Computed values

r²SCAN, intrinsic part, bands filled at 300 K gives Pd8Ge (I4/mmm) a r2SCAN SHC of 625 ħ/e S/cm and a SHC for spin along the spin-current direction (r2SCAN) of 89 ħ/e S/cm.
r²SCAN, intrinsic part, bands filled at 300 K gives BaPt3 (R-3m) a r2SCAN SHC of 120 ħ/e S/cm and a SHC for spin along the spin-current direction (r2SCAN) of 141 ħ/e S/cm.